When tetragonal Ba2MgS2BrCl (space group I4mm, No. 107) is calculated with MS1, the unit cell volume (14 atoms) is 407.2 Å³ and the volume per atom is 29.09 Å³.

When VWO4 (space group Pbcn) is calculated with HSE06, the unit cell volume (24 atoms) is 256.1 Å³.

We ran MS2 on cubic perovskite BaIrO3 and found that its unit cell volume (5 atoms) is 64.85 Å³.

We ran r²SCAN+rVV10 on orthorhombic SnSiO4 (space group Cmcm, No. 63) and found that its unit cell volume is 278.2 Å³ and its number of formula units Z is 4.

When cubic YScZnNi (space group F-43m, No. 216) is calculated with PBEsol, the unit cell volume (16 atoms) is 293.9 Å³.

We ran r²SCAN+rVV10 on monoclinic BaSr5Se3Te3 (space group Cm, No. 8) and found that its unit cell volume is 830.0 Å³ and its number of atoms in the cell is 24.

We ran r2SCAN on Au3In (space group P63/mmc) and found that its unit cell volume is 147.9 Å³ and its number of formula units Z is 2.

When SbGaSe2Te (space group Pm) is calculated with PBE+D3(BJ), the unit cell volume (Z = 2) is 253.7 Å³ and the volume per atom is 25.37 Å³.

When antiperovskite Mn3PtN (space group Pm-3m) is calculated with r2SCAN, the unit cell volume is 63.50 Å³ and the number of formula units Z is 1.

We ran optB86b-vdW on chalcopyrite AgAlSe2 and found that its unit cell volume is 394.9 Å³, its number of formula units Z is 4 and its volume per atom is 24.68 Å³.

We ran r2SCAN on Ru3Ir (space group Pmm2) and found that its unit cell volume (4 atoms) is 54.90 Å³.

When monoclinic Cs4Cu3AuSi4S12 (space group C2, No. 5) is calculated with r²SCAN+rVV10, the unit cell volume (Z = 2) is 1304 Å³ and the volume per atom is 27.17 Å³.